[DFT-PBEsol] Fe3 Mn1 Pd2 Pt2 (Pmmm): unit-cell volume = 108.2 Å³, number of formula units Z = 1
[DFT-PBEsol] Al3 Ga1 Mg2 Te8 (C2): unit cell volume = 887.4 Å³, number of formula units Z = 2
[PET-OMAD-S (machine-learned potential)] As1 Ba1 Li1 (P-6m2): cell volume (3 atoms) = 78.92 Å³
[DFT-r2SCAN] Ca4 Pd1 Sn1 (C2/c): unit cell volume = 739.2 Å³, number of atoms in the cell = 24
[DFT (LDA)] O3 Ti2 (R-3c): conventional cell volume (hexagonal axes) = 298.5 Å³, number of formula units Z = 6
[DFT-r2SCAN] HfMg5 (Cmmm): unit cell volume = 263.2 Å³, number of atoms in the cell = 12
[r2SCAN+D3] zinc blende InSb (F-43m): volume of the conventional unit cell = 277.4 Å³, number of atoms in the cell = 8
[Stillinger-Weber (force field)] Cd4Te3Se (Cm): volume of the conventional unit cell (16 atoms) = 517.3 Å³
[DFT-HSE06] Bi2 O3 (P-421c): volume of the conventional unit cell (Z = 4) = 354.4 Å³
[AM05] B6 P1 (R-3m): conventional cell volume (hexagonal axes, Z = 6) = 364.2 Å³
[TPSS] Mg2 O4 Pb1 (C2/m): unit cell volume (14 atoms) = 173.5 Å³, volume per atom = 12.39 Å³
[SevenNet-l3i5+D3(BJ) (machine-learned potential)] F6 Ge1 Sr1 (P312): volume of the unit cell = 124.5 Å³, number of atoms in the cell = 8
[DFT-r2SCAN] Al6 Cu1 Ni1 Pt2 (P3m1): cell volume V = 150.5 Å³, number of atoms in the cell = 10
[r2SCAN+rVV10] YGaMoO6 (Pna21): conventional cell volume = 405.4 Å³, number of atoms in the cell = 36
[r2SCAN+rVV10] As1 Ca2 Li2 Sb1 (Pmc21): unit cell volume (12 atoms) = 268.2 Å³, volume per atom = 22.35 Å³
[HISS+SOC] Al3 Ga2 In1 N6 (P3m1): volume of the unit cell = 135.8 Å³, number of formula units Z = 1
[HSE06+D3] C2H4S2 (Pna21): conventional cell volume = 465.7 Å³, number of formula units Z = 4
[PBEsol+D3(BJ)] Ag1 Mg1 Rb1 Te2 (I-4m2): volume of the unit cell = 289.6 Å³, number of atoms in the cell = 10, volume per atom = 28.96 Å³
[DFT-r2SCAN] FeCo5Ga2 (R-3m): cell volume V (hexagonal axes, 24 atoms) = 276.0 Å³, volume per atom = 11.50 Å³
[DFT-PBEsol] Nb1 Ru1 Si1 (P-62m): unit cell volume (9 atoms) = 130.5 Å³
[DFT-PBE] Ba3ZrTi2O9 (Cmm2): cell volume V = 418.5 Å³, number of formula units Z = 2, volume per atom = 13.95 Å³
[DFT-r2SCAN] Cu2 Mo3 Ru10 W1 (Imm2): unit-cell volume = 440.5 Å³, number of formula units Z = 2
[DFT-PBEsol] Ca2 Se4 Te1 Zn3 (Imm2): unit-cell volume = 555.2 Å³, number of formula units Z = 2, volume per atom = 27.76 Å³
[DFT-PBEsol] Cd5 La1 Y4 (P4/mmm): unit-cell volume (Z = 1) = 256.9 Å³
[DFT-r2SCAN] N5 Zr6 (R-3m): conventional cell volume (hexagonal axes) = 435.9 Å³, number of atoms in the cell = 33
[MACE-MPA-0+D3(BJ) (machine-learned potential)] TiGeO4 (Pmc21): cell volume = 147.3 Å³, number of atoms in the cell = 12
[r2SCAN+rVV10] Cd1 H2 O8 S2 (P21/c): conventional cell volume (52 atoms) = 581.4 Å³
[rev-vdW-DF2] Ni2ZnGe (Fm-3m): conventional cell volume = 194.2 Å³, number of atoms in the cell = 16
[DFT-r2SCAN] Co5 Ge1 (Cmmm): unit cell volume = 136.0 Å³, number of formula units Z = 2
[DFT-r2SCAN] antifluorite K2ReCl6 (Fm-3m) (remark: not the ground state): unit cell volume = 955.0 Å³, number of formula units Z = 4
[DFT-r2SCAN] hexagonal YbCu5 (P6/mmm): volume of the unit cell = 86.82 Å³, number of formula units Z = 1
[DFT-HSE06] Ba1 H3 In3 Sn3 Sr2 (R3): unit-cell volume (hexagonal axes) = 916.6 Å³, number of formula units Z = 3